At the SCAN+rVV10 level, Ag_Nb in fergusonite LaNbO4 (space group C2/c) (1/4 substitution) (remark: doubtful: it includes the strain energy of another functional's geometry) shows a substitution energy of 13.3 eV.

At the Boltzmann equation in r2SCAN+U level, orthorhombic Mn2TiO4 (space group Pnma) shows a share of the lattice thermal conductivity that is tunnelling between modes at 300 K by the Boltzmann equation in r2SCAN+U of 27.13 % and a mean width of the phonons, as a share of their frequency, at 300 K by the Boltzmann equation in r2SCAN+U of 5.27 %.